r²SCAN+rVV10 predicts that orthorhombic CaInBr3 (Cmcm) has a root-mean-square displacement of calcium atoms along a at 298 K of 0.119 Å, a √⟨u_b²⟩ of Ca at 298 K of 0.160 Å, a r.m.s. amplitude of thermal vibration of Ca along the c-axis at T = 298 K of 0.144 Å, a root-mean-square displacement of indium atoms along a at 298 K of 0.198 Å, a √⟨u_b²⟩ of In at 298 K of 0.232 Å and a r.m.s. amplitude of thermal vibration of In along the c-axis at T = 298 K of 0.264 Å.
DFT-r2SCAN predicts that Ca2(BO3)Cl (P21/c) has a root-mean-square displacement of calcium atoms along a at 298 K of 0.089 Å, a √⟨u_b²⟩ of Ca at 298 K of 0.086 Å, a r.m.s. amplitude of thermal vibration of Ca along the c-axis at T = 298 K of 0.085 Å, a root-mean-square displacement of boron atoms along a at 298 K of 0.090 Å, a √⟨u_b²⟩ of B at 298 K of 0.077 Å and a r.m.s. amplitude of thermal vibration of B along the c-axis at T = 298 K of 0.082 Å.
DFT-r2SCAN predicts that orthorhombic TiW (Cmmm) has a root-mean-square displacement of titanium atoms along a at 298 K of 0.075 Å, a √⟨u_b²⟩ of Ti at 298 K of 0.081 Å, a r.m.s. amplitude of thermal vibration of Ti along the c-axis at T = 298 K of 0.070 Å, a root-mean-square displacement of tungsten atoms along a at 298 K of 0.059 Å, a √⟨u_b²⟩ of W at 298 K of 0.068 Å and a r.m.s. amplitude of thermal vibration of W along the c-axis at T = 298 K of 0.062 Å.
DFT-r2SCAN gives orthorhombic BaCu(PO4)F (P212121) a root-mean-square displacement of fluorine atoms along a at 298 K of 0.134 Å, a √⟨u_b²⟩ of F at 298 K of 0.091 Å and a r.m.s. amplitude of thermal vibration of F along the c-axis at T = 298 K of 0.101 Å.
DFT-r2SCAN predicts that tetragonal BaLa2ZnS5 (I4/mcm) has a r.m.s. amplitude of thermal vibration of Ba along the c-axis at T = 298 K of 0.113 Å, an rms vibrational amplitude of barium in a direction perpendicular to c at 298 K of 0.113 Å, a r.m.s. amplitude of thermal vibration of La along the c-axis at T = 298 K of 0.093 Å, an rms vibrational amplitude of lanthanum in a direction perpendicular to c at 298 K of 0.084 Å, a r.m.s. amplitude of thermal vibration of Zn along the c-axis at T = 298 K of 0.079 Å and an rms vibrational amplitude of zinc in a direction perpendicular to c at 298 K of 0.103 Å.
r²SCAN+U predicts that VWO4 (P-1) has a root-mean-square displacement of oxygen atoms along a at 298 K of 0.073 Å, a √⟨u_b²⟩ of O at 298 K of 0.070 Å and a r.m.s. amplitude of thermal vibration of O along the c-axis at T = 298 K of 0.072 Å.
r²SCAN+U predicts that orthorhombic Sr2MnAlO5 (Ima2) has a root-mean-square displacement of aluminum atoms along a at 298 K of 0.069 Å, a √⟨u_b²⟩ of Al at 298 K of 0.068 Å, a r.m.s. amplitude of thermal vibration of Al along the c-axis at T = 298 K of 0.067 Å, a root-mean-square displacement of oxygen atoms along a at 298 K of 0.092 Å, a √⟨u_b²⟩ of O at 298 K of 0.087 Å and a r.m.s. amplitude of thermal vibration of O along the c-axis at T = 298 K of 0.085 Å.
DFT-r2SCAN gives rhombohedral Rb3K3HgF8 (R-3m) a r.m.s. amplitude of thermal vibration of F along the c-axis at T = 298 K of 0.142 Å and an rms vibrational amplitude of fluorine in a direction perpendicular to c at 298 K of 0.143 Å.
DFT-r2SCAN predicts that orthorhombic nickel hydrogencyanamide (Pnnm) has a root-mean-square displacement of nickel atoms along a at 298 K of 0.097 Å, a √⟨u_b²⟩ of Ni at 298 K of 0.082 Å, a r.m.s. amplitude of thermal vibration of Ni along the c-axis at T = 298 K of 0.107 Å, a root-mean-square displacement of carbon atoms along a at 298 K of 0.106 Å, a √⟨u_b²⟩ of C at 298 K of 0.091 Å and a r.m.s. amplitude of thermal vibration of C along the c-axis at T = 298 K of 0.109 Å.
DFT-r2SCAN predicts that Co2Si (Pnma) has a root-mean-square displacement of cobalt atoms along a at 298 K of 0.063 Å, a √⟨u_b²⟩ of Co at 298 K of 0.062 Å, a r.m.s. amplitude of thermal vibration of Co along the c-axis at T = 298 K of 0.062 Å, a root-mean-square displacement of silicon atoms along a at 298 K of 0.077 Å, a √⟨u_b²⟩ of Si at 298 K of 0.059 Å and a r.m.s. amplitude of thermal vibration of Si along the c-axis at T = 298 K of 0.069 Å.
r²SCAN+rVV10 predicts that AuBr (P42/ncm) has a r.m.s. amplitude of thermal vibration of Au along the c-axis at T = 298 K of 0.167 Å, an rms vibrational amplitude of gold in a direction perpendicular to c at 298 K of 0.143 Å, a r.m.s. amplitude of thermal vibration of Br along the c-axis at T = 298 K of 0.152 Å and an rms vibrational amplitude of bromine in a direction perpendicular to c at 298 K of 0.170 Å.
DFT-r2SCAN gives tetragonal La2Ag2O2SeS (P4mm) a r.m.s. amplitude of thermal vibration of Ag along the c-axis at T = 298 K of 0.146 Å, an rms vibrational amplitude of silver in a direction perpendicular to c at 298 K of 0.153 Å, a r.m.s. amplitude of thermal vibration of La along the c-axis at T = 298 K of 0.083 Å, an rms vibrational amplitude of lanthanum in a direction perpendicular to c at 298 K of 0.075 Å, a r.m.s. amplitude of thermal vibration of O along the c-axis at T = 298 K of 0.097 Å and an rms vibrational amplitude of oxygen in a direction perpendicular to c at 298 K of 0.080 Å.
DFT-r2SCAN predicts that rhombohedral Cu3VTe3S (R3m) has a r.m.s. amplitude of thermal vibration of Cu along the c-axis at T = 298 K of 0.120 Å, an rms vibrational amplitude of copper in a direction perpendicular to c at 298 K of 0.114 Å, a r.m.s. amplitude of thermal vibration of V along the c-axis at T = 298 K of 0.091 Å, an rms vibrational amplitude of vanadium in a direction perpendicular to c at 298 K of 0.084 Å, a r.m.s. amplitude of thermal vibration of Te along the c-axis at T = 298 K of 0.107 Å and an rms vibrational amplitude of tellurium in a direction perpendicular to c at 298 K of 0.099 Å.
r²SCAN+U gives monoclinic LaMnO4 (P21/c) a root-mean-square displacement of oxygen atoms along a at 298 K of 0.100 Å, a √⟨u_b²⟩ of O at 298 K of 0.109 Å and a r.m.s. amplitude of thermal vibration of O along the c-axis at T = 298 K of 0.103 Å.
r²SCAN+U predicts that hexagonal Ba2CrNbO6 (P63/mmc) has a r.m.s. amplitude of thermal vibration of Ba along the c-axis at T = 298 K of 0.079 Å, an rms vibrational amplitude of barium in a direction perpendicular to c at 298 K of 0.074 Å, a r.m.s. amplitude of thermal vibration of Cr along the c-axis at T = 298 K of 0.055 Å, an rms vibrational amplitude of chromium in a direction perpendicular to c at 298 K of 0.057 Å, a r.m.s. amplitude of thermal vibration of Nb along the c-axis at T = 298 K of 0.052 Å and an rms vibrational amplitude of niobium in a direction perpendicular to c at 298 K of 0.054 Å.
DFT-r2SCAN gives Ba5Ti2N6 (P-1) a root-mean-square displacement of nitrogen atoms along a at 298 K of 0.120 Å, a √⟨u_b²⟩ of N at 298 K of 0.111 Å and a r.m.s. amplitude of thermal vibration of N along the c-axis at T = 298 K of 0.114 Å.